Simulation summary

* AgErSi (P6̄2m): SevenNet-l3i5 (machine-learned potential) conventional cell volume 178.1 Å³, number of formula units Z 3, volume per atom 19.79 Å³
* AlCrNi2C (P4/mmm): PET-OMat-S (machine-learned potential) conventional cell volume 54.69 Å³, number of formula units Z 1